Computed values

Compound & Space group & Functional & Result \\
\hline
Pu$_3$Au$_4$Al$_2$ & C2/m & r2SCAN & conventional cell volume 396.9 Å³; number of formula units Z 2; volume per atom 22.05 Å³ \\
Ta$_3$VO$_{10}$ & Pm & SevenNet-l3i5 (machine-learned potential) & cell volume 192.9 Å³; number of atoms in the cell 14; volume per atom 13.78 Å³ \\